Simulation summary

compound & space group & system & theory & remark & result \\
\hline
Fe2(SeO3)3 & P63/m & neutral Se vacancy, Se-rich & r2SCAN+U & - & unrelaxed formation energy E$_{f}$ 8.36 eV; net moment change 2 μ_B \\
Zr$_{3}$Co$_{8}$Ga & R3m, no. 160 & - & DFT-r2SCAN & - & average Bader volume of Zr 13.4 Å³; average Bader volume of Co 13.3 Å³; average Bader volume of Ga 15.2 Å³ \\
thallium cerium selenide (Tl3CeSe3) & P21/m & - & r2SCAN+rVV10 & - & convex hull distance ΔE$_{hull}$ 13 meV per atom; cohesive energy 3.86 eV per atom; calculated density 7.08 g cm⁻³; SOC-corrected formation energy -1.013 eV per atom \\
KNa4Ag3F12 & Im-3 & - & DFT-HSE06 & - & largest sphere-integrated Ag moment magnitude 0.41 μ_B \\
amorphous Si64Al31Ca5 oxide & - & - & r2SCAN with HSE06's shift & a learned potential made the glass & calculated optical band gap (Tauc) 6.662 eV; index of refraction (n) for 633 nm light 1.500 \\
Ag$_{2}$Al$_{2}$Se$_{3}$S & C2, no. 5 & Se$_\text{Al}$ & r2SCAN with HSE06 band edges & - & charge-state transition level (3-/2-) referenced to the VBM 2.38 eV; charge-state transition level (3-/2-) under the CBM 0.12 eV \\
defect chalcopyrite mercury thiogallate & - & CB electrons & r2SCAN+SOC & - & Seebeck coefficient S at T = 600 K and doping concentration 1e+18 cm⁻³ -392 μV/K; Seebeck coefficient S at T = 600 K and doping concentration 1e+19 cm⁻³ -203 μV/K; Seebeck coefficient S at T = 600 K and doping concentration 1e+20 cm⁻³ -69 μV/K \\
LaIr$_{2}$Si & I4$_{1}$/amd, no. 141 & - & DFT-r2SCAN & - & PDOS(E$_{F}$) of lanthanum 5d orbitals per eV per atom of La 0.29; PDOS(E$_{F}$) of lanthanum 4f orbitals per eV per atom of La 0.057; PDOS(E$_{F}$) of iridium 5d orbitals per eV per atom of Ir 0.28; PDOS(E$_{F}$) of silicon 3p orbitals per eV per atom of Si 0.17 \\
LaCoSn$_{5}$ & P4/mmm, no. 123 & - & DFT-r2SCAN & - & electronic DOS at the Fermi energy 0.41 per eV per atom \\
TlPb$_{2}$CeBr$_{8}$ & P2/m, no. 10 & - & DFT-HSE06 & - & calculated bandgap 3.5 eV \\
BeSe & P42/mnm & - & DFT-r2SCAN & - & EFG V$_{zz}$ (Be) -0.07 ×10²¹ V/m²; η$_{Q}$(Be) 0.76; Be quadrupolar coupling constant C$_{Q}$ (absolute value) 0.089 MHz; frequency of the uppermost Be NQR line 0.049 MHz; EFG V$_{zz}$ (Se) -4.23 ×10²¹ V/m²; η$_{Q}$(Se) 0.65 \\
TaPd$_{5}$Al & P4/mmm, no. 123 & - & DFT-r2SCAN & - & ħω_p (intraband, unscreened) 2.92 eV; minimum unscreened ħω_p over polarizations 2.02 eV; ħω of the lowest plasmon 9.87 eV; solar absorptance at zero transmittance 43 %; daylight transmission at 10 nm thickness 9 %; hyperbolic bandwidth 0.00 eV \\